First-principles data

Task: estimate the DFT-r2SCAN result for the 193Ir Mössbauer resonance in Ta2IrGa3 intermetallic in P63/mmc.
Answer: isomer shift against Ir metal (Ir) -0.09 mm/s

Q: What does DFT-r2SCAN give for the 193Ir Mössbauer resonance in Mg2Ir2Ga intermetallic in P4/mbm?
A: The isomer shift against Ir metal (Ir) is 0.29 mm/s.

Q: What does DFT-r2SCAN give for the 193Ir Mössbauer resonance in IrPt2Zn8 intermetallic in Immm?
A: The isomer shift against Ir metal (Ir) is -0.65 mm/s.

Task: estimate the DFT-r2SCAN result for the 193Ir Mössbauer resonance in vanadium iridium silicide (V6IrSi) in Pm-3.
Answer: isomer shift against Ir metal (Ir) 2.52 mm/s and quadrupole splitting (Ir) 0.00 mm/s

Task: estimate the DFT-r2SCAN result for the 193Ir Mössbauer resonance in terbium iridium boride (TbIr2B2) in Fddd.
Answer: isomer shift against Ir metal (Ir) 1.02 mm/s

Q: What does DFT-r2SCAN give for the 193Ir Mössbauer resonance in ScTiIrCu intermetallic in F-43m?
A: The isomer shift against Ir metal (Ir) is 2.29 mm/s and the quadrupole splitting (Ir) is 0.00 mm/s.

Q: What does DFT-r2SCAN give for the 193Ir Mössbauer resonance in AlGaIr2Ni2Ti2 in P-4m2?
A: The isomer shift against Ir metal (Ir) is 0.85 mm/s.

Task: estimate the DFT-r2SCAN result for the 193Ir Mössbauer spectrum of ZrIr3B2 in P6/mmm.
Answer: isomer shift against Ir metal (Ir) 0.01 mm/s

Q: What does DFT-r2SCAN give for the 193Ir Mössbauer resonance in MgTaIr2 intermetallic in Pmmm?
A: The isomer shift against Ir metal (Ir) is 0.72 mm/s.

Q: What does DFT-r2SCAN give for the 193Ir Mössbauer resonance in Sc2IrAl3 intermetallic in P63/mmc?
A: The isomer shift against Ir metal (Ir) is 0.50 mm/s.

Q: What does DFT-r2SCAN give for the 193Ir Mössbauer spectrum of CuGeIrS4 in Imma?
A: The isomer shift against Ir metal (Ir) is -0.67 mm/s.

Task: estimate the DFT-r2SCAN result for the 193Ir Mössbauer resonance in Hf4Ni3Ir intermetallic in Pmm2.
Answer: isomer shift against Ir metal (Ir) 2.32 mm/s

Task: estimate the DFT-r2SCAN result for the 193Ir Mössbauer spectrum of Sr2Ir2AlSi in P4mm.
Answer: isomer shift against Ir metal (Ir) 0.10 mm/s

Q: What does DFT-r2SCAN give for the 193Ir Mössbauer spectrum of Ti2RuIr in Fm-3m?
A: The isomer shift against Ir metal (Ir) is 1.51 mm/s and the quadrupole splitting (Ir) is 0.00 mm/s.

Q: What does DFT-r2SCAN give for the 193Ir Mössbauer resonance in scandium titanium iridium oxide (ScTiIrO6) in P-31c?
A: The isomer shift against Ir metal (Ir) is -0.26 mm/s.

Task: estimate the DFT-r2SCAN result for the 193Ir Mössbauer spectrum of MnRuIrAl in F-43m.
Answer: isomer shift against Ir metal (Ir) 0.12 mm/s